Formula; Symmetry; System; Theory; Remark; Result
double perovskite La₂ZnPtO₆; -; Eu_La center; r²SCAN with HSE06 band edges; -; "zero phonon line (hole capture at charge -1) 2.24 eV; relaxation energy (hole capture at charge -1) 0.37 eV; emission peak if radiative (hole capture at charge -1) 1.87 eV"
zircon (ZrSiO₄); -; Cl_O center; r²SCAN with HSE06 band edges; -; "zero phonon line (hole capture at charge -1) 4.70 eV; relaxation energy (hole capture at charge -1) 1.60 eV; mean phonon energy (hole capture at charge -1) 82 meV; lower bound on the Huang Rhys factor (hole capture at charge -1) 19.6; classical barrier to nonradiative capture (hole capture at charge -1) 1.50 eV; emission peak if radiative (hole capture at charge -1) 3.10 eV"
monoclinic ErMoO₄Cl; C2/m, monoclinic; V_Cl center; r²SCAN with HSE06 band edges; further charges may be stable; "zero phonon line (hole capture at charge 0) 2.45 eV; relaxation energy (hole capture at charge 0) 1.18 eV; mean phonon energy (hole capture at charge 0) 74 meV; lower bound on the Huang Rhys factor (hole capture at charge 0) 16.0; classical barrier to nonradiative capture (hole capture at charge 0) 0.34 eV; emission peak if radiative (hole capture at charge 0) 1.27 eV"
orthorhombic lead uranate (PbUO₄); Pbcm, orthorhombic; Hᵢ center; r²SCAN with HSE06 band edges; -; "zero phonon line (hole capture at charge 0) 1.75 eV; relaxation energy (hole capture at charge 0) 0.79 eV; mean phonon energy (hole capture at charge 0) 80 meV; lower bound on the Huang Rhys factor (hole capture at charge 0) 10.0; classical barrier to nonradiative capture (hole capture at charge 0) 0.29 eV; emission peak if radiative (hole capture at charge 0) 0.96 eV"
brannerite-type magnesium metavanadate; -; Cl_O center, site 4i at 0.35 0 0.89; r²SCAN with HSE06 band edges; -; "zero phonon line (hole capture at charge 0) 2.65 eV; relaxation energy (hole capture at charge 0) 0.48 eV; mean phonon energy (hole capture at charge 0) 92 meV; lower bound on the Huang Rhys factor (hole capture at charge 0) 5.2; classical barrier to nonradiative capture (hole capture at charge 0) 2.46 eV; emission peak if radiative (hole capture at charge 0) 2.17 eV"
tetragonal perovskite barium titanium oxide; -; Co_Ba center; r²SCAN with HSE06 band edges; "further charges may be stable; By its imaginary polar vibration the perfect crystal would distort at 0 K, and these numbers are for the undistorted form"; "zero phonon line (hole capture at charge 0) 1.88 eV; classical barrier to nonradiative capture (hole capture at charge 0) 0.07 eV"
orthorhombic ordered Mg₀.₅Cd₀.₅Te; Pmc2₁, orthorhombic; Co_Mg center; r²SCAN+rVV10 with HSE06 band edges; -; "zero phonon line (hole capture at charge -1) 1.88 eV; relaxation energy (hole capture at charge -1) 0.19 eV; mean phonon energy (hole capture at charge -1) 18 meV; lower bound on the Huang Rhys factor (hole capture at charge -1) 10.7; classical barrier to nonradiative capture (hole capture at charge -1) 3.81 eV; emission peak if radiative (hole capture at charge -1) 1.69 eV"
BaGeOF4; Pbcm; K on Ba's site; r²SCAN with HSE06 band edges; further charges may be stable; "zero phonon line (electron capture at charge 0) 4.55 eV; relaxation energy (electron capture at charge 0) 1.61 eV; mean phonon energy (electron capture at charge 0) 53 meV; lower bound on the Huang Rhys factor (electron capture at charge 0) 30.5; classical barrier to nonradiative capture (electron capture at charge 0) 1.33 eV; emission peak if radiative (electron capture at charge 0) 2.94 eV"
monoclinic In₂Ti₂O₇; C2/m, monoclinic; V_O center, site 2c at 0 0 0.5; r²SCAN with HSE06 band edges; further charges may be stable; "zero phonon line (hole capture at charge 0) 3.61 eV; relaxation energy (hole capture at charge 0) 1.19 eV; mean phonon energy (hole capture at charge 0) 48 meV; lower bound on the Huang Rhys factor (hole capture at charge 0) 24.7; classical barrier to nonradiative capture (hole capture at charge 0) 1.23 eV; emission peak if radiative (hole capture at charge 0) 2.42 eV"
monoclinic Rb₂NaAl₆F₂₁; C2, monoclinic; O_F center, site 4c at 0.03 0.65 0.29; r²SCAN with HSE06 band edges; By its imaginary polar vibration the perfect crystal would distort at 0 K, and these numbers are for the undistorted form; "zero phonon line (electron capture at charge 0) 5.23 eV; relaxation energy (electron capture at charge 0) 2.35 eV; mean phonon energy (electron capture at charge 0) 64 meV; lower bound on the Huang Rhys factor (electron capture at charge 0) 36.9; emission peak if radiative (electron capture at charge 0) 2.88 eV"
rhombohedral perovskite lanthanum gallium oxide; -; V_La center; r²SCAN with HSE06 band edges; further charges may be stable; "zero phonon line (electron capture at charge -2) 4.12 eV; relaxation energy (electron capture at charge -2) 1.11 eV; mean phonon energy (electron capture at charge -2) 51 meV; lower bound on the Huang Rhys factor (electron capture at charge -2) 21.6; classical barrier to nonradiative capture (electron capture at charge -2) 2.05 eV; emission peak if radiative (electron capture at charge -2) 3.01 eV"
chalcopyrite copper aluminium diselenide; I-42d, tetragonal; Cuᵢ center; r²SCAN with HSE06 band edges; -; "zero phonon line (hole capture at charge 0) 1.96 eV; relaxation energy (hole capture at charge 0) 0.59 eV; emission peak if radiative (hole capture at charge 0) 1.37 eV; emission width at 300 K (hole capture at charge 0) 0.42 eV"
2H-silver cobaltite; -; Ni_Co center; r²SCAN with HSE06 band edges; -; "zero phonon line (electron capture at charge +1) 1.43 eV; relaxation energy (electron capture at charge +1) 0.23 eV; mean phonon energy (electron capture at charge +1) 65 meV; lower bound on the Huang Rhys factor (electron capture at charge +1) 3.5; classical barrier to nonradiative capture (electron capture at charge +1) 1.60 eV; emission peak if radiative (electron capture at charge +1) 1.20 eV"
hexagonal SrHfSi₃O₉; P-6c2, hexagonal; V_Sr center; r²SCAN with HSE06 band edges; further charges may be stable; "zero phonon line (electron capture at charge -1) 4.71 eV; relaxation energy (electron capture at charge -1) 1.64 eV; mean phonon energy (electron capture at charge -1) 72 meV; lower bound on the Huang Rhys factor (electron capture at charge -1) 22.9; classical barrier to nonradiative capture (electron capture at charge -1) 1.44 eV; emission peak if radiative (electron capture at charge -1) 3.07 eV"
tetragonal SrCuSF; P4/nmm, tetragonal; Cl_S center; r²SCAN with HSE06 band edges; -; "zero phonon line (hole capture at charge -1) 1.87 eV; relaxation energy (hole capture at charge -1) 0.70 eV; mean phonon energy (hole capture at charge -1) 24 meV; lower bound on the Huang Rhys factor (hole capture at charge -1) 28.6; classical barrier to nonradiative capture (hole capture at charge -1) 0.50 eV; emission peak if radiative (hole capture at charge -1) 1.18 eV"
Mg2BrCl3; R-3m; Pm on Mg's site, site 3a at 0 0 0; r²SCAN+rVV10 with HSE06 band edges; -; "zero phonon line (hole capture at charge 0) 5.00 eV; relaxation energy (hole capture at charge 0) 0.65 eV; mean phonon energy (hole capture at charge 0) 32 meV; classical barrier to nonradiative capture (hole capture at charge 0) 7.26 eV; emission peak if radiative (hole capture at charge 0) 4.35 eV; emission width at 300 K (hole capture at charge 0) 0.46 eV"
diamond (carbon); -; Pdᵢ center; r²SCAN with HSE06 band edges; -; "zero phonon line (hole capture at charge -1) 3.81 eV; relaxation energy (hole capture at charge -1) 0.06 eV; emission peak if radiative (hole capture at charge -1) 3.75 eV; emission width at 300 K (hole capture at charge -1) 0.13 eV"
rhombohedral LaAlO3; R-3c; O vacancy; HSE06 hybrid DFT; further charges may be stable; "zero phonon line (hole capture at charge +1) 3.55 eV; relaxation energy (hole capture at charge +1) 1.16 eV; mean phonon energy (hole capture at charge +1) 63 meV; lower bound on the Huang Rhys factor (hole capture at charge +1) 18.4; classical barrier to nonradiative capture (hole capture at charge +1) 1.22 eV; emission peak if radiative (hole capture at charge +1) 2.38 eV"
BiMg2O2(PO4); Pnma; interstitial O; r²SCAN with HSE06 band edges; further charges may be stable; "zero phonon line (hole capture at charge -1) 2.88 eV; relaxation energy (hole capture at charge -1) 2.62 eV"
rhombohedral Ca3SiO5; R3m; N on O's site, site 9b at 0.12 0.88 0.46; r²SCAN with HSE06 band edges; The perfect crystal gains by a distortion that a defect or a carrier set off in another calculation, so it is probably unstable at 0 K, and these numbers are for the undistorted form; "zero phonon line (electron capture at charge 0) 3.17 eV; relaxation energy (electron capture at charge 0) 1.32 eV; mean phonon energy (electron capture at charge 0) 64 meV; lower bound on the Huang Rhys factor (electron capture at charge 0) 20.6; emission peak if radiative (electron capture at charge 0) 1.85 eV"
β-gallia; C2/m, monoclinic; Au_Ga center, site 4i at 0.34 0 0.19; r²SCAN with HSE06 band edges; -; "zero phonon line (hole capture at charge 0) 2.26 eV; relaxation energy (hole capture at charge 0) 0.98 eV; mean phonon energy (hole capture at charge 0) 46 meV; lower bound on the Huang Rhys factor (hole capture at charge 0) 21.5; classical barrier to nonradiative capture (hole capture at charge 0) 0.42 eV; emission peak if radiative (hole capture at charge 0) 1.28 eV"
clinopyroxene magnesium metagermanate; C2/c, monoclinic; Mg_Ge center; r²SCAN with HSE06 band edges; -; "zero phonon line (hole capture at charge -2) 2.67 eV; relaxation energy (hole capture at charge -2) 1.05 eV; mean phonon energy (hole capture at charge -2) 46 meV; lower bound on the Huang Rhys factor (hole capture at charge -2) 22.8; classical barrier to nonradiative capture (hole capture at charge -2) 0.62 eV; emission peak if radiative (hole capture at charge -2) 1.61 eV"
orthorhombic AuAlTe₂; Ibam, orthorhombic; Te_Al center; r²SCAN+rVV10 with HSE06 band edges; -; "zero phonon line (hole capture at charge -1) 0.89 eV; relaxation energy (hole capture at charge -1) 0.21 eV; mean phonon energy (hole capture at charge -1) 13 meV; classical barrier to nonradiative capture (hole capture at charge -1) 0.55 eV; emission peak if radiative (hole capture at charge -1) 0.68 eV; emission width at 300 K (hole capture at charge -1) 0.25 eV"
monoclinic Ge(SeO₃)₂; P2₁/c, monoclinic; Al_Ge center; r²SCAN with HSE06 band edges; -; "zero phonon line (electron capture at charge 0) 4.37 eV; relaxation energy (electron capture at charge 0) 1.00 eV; mean phonon energy (electron capture at charge 0) 72 meV; lower bound on the Huang Rhys factor (electron capture at charge 0) 13.9; classical barrier to nonradiative capture (electron capture at charge 0) 2.85 eV; emission peak if radiative (electron capture at charge 0) 3.37 eV"